Crystal	Symmetry	Functional	Real part ε$_{1}$ of the complex permittivity for 633 nm light	Imaginary part of the relative permittivity at 633 nm
CuPt$_{3}$Y$_{2}$Ge$_{4}$	P$\bar{4}$m2	r2SCAN	-4.0	12
Sc$_{3}$CaSe$_{4}$	P4/mmm	r2SCAN	-1.6	1.7
La4Y3ScSe8	R-3m	r²SCAN+rVV10	-2.6	2.8
Zn$_{3}$Pd$_{4}$Ti	Pmma	r2SCAN	2.7	24
Rh$_{3}$Fe$_{3}$V$_{2}$	Pmmm	r2SCAN	8.7	43
BiRuMg	P4/nmm	r2SCAN	4.2	15
Ru$_{3}$TbB$_{2}$	P6/mmm	r2SCAN	-3.8	15
m = 4 monophosphate tungsten bronze W$_{2}$O$_{8}$P	-	r²SCAN+U	2.8	2.4
AuPd$_{2}$Y$_{3}$	P2$_{1}$/m	r2SCAN	-4.5	13
Au$_{6}$PdHf	C2/m	r2SCAN	1.2	17
Pt$_{2}$Mg$_{3}$Ba$_{2}$	C2/m	r2SCAN	-6.1	13
TiHf$_{2}$N	Immm	r2SCAN	1.7	24
PdTeSe$_{2}$	P2/c	r2SCAN	-9.7	17
Sn$_{4}$Au$_{3}$PdLa$_{2}$	P$\bar{4}$m2	r2SCAN	-2.5	20
BaZn2Al4	Cmmm	r2SCAN	-19	25
AgPt$_{3}$B	P$\bar{6}$m2	r2SCAN	-9.4	19